DFT results

r²SCAN predicts that Rb$_{3}$NpF$_{6}$ in No. 5 has an energy separation to the next valence band of the same spin of 0.12 eV. r²SCAN predicts that K$_{3}$Tb(PO$_{4}$)$_{2}$ in No. 11 (600 K) has a phonon thermal conductivity along the a axis of 0.73 W/m·K, a lattice contribution to the b-axis thermal conductivity of 1.0 W/m·K and a κ$_{L}$ along c of 0.93 W/m·K. r²SCAN predicts that Sc/InGaP$_{2}$(110) has a specific interface energy γ$_{i}$ of -4.65 J/m². r2SCAN+rVV10 predicts that Ba$_{2}$HgS$_{5}$ in No. 62 has an energy above the convex hull of 0.0 meV/atom, a cohesive energy of 3.95 eV/atom, a volumetric mass density of 4.82 g/cm^3 and a DFT+SOC formation energy of -1.382 eV/atom.